First-principles data

* CaRu<sub>2</sub>Ga<sub>2</sub>B (P4/mmm): r2SCAN cell volume (Z = 1) 95.16 Å³
* Sn<sub>3</sub>Cd<sub>3</sub>Se<sub>2</sub>Te<sub>4</sub> (Cm): r²SCAN+rVV10 cell volume (Z = 2) 676.7 Å³
* MnRhTe (F-43m): r2SCAN cell volume 231.2 Å³, number of formula units Z 4
* LiAlSiS<sub>4</sub> (I-4): r2SCAN cell volume (14 atoms) 298.2 Å³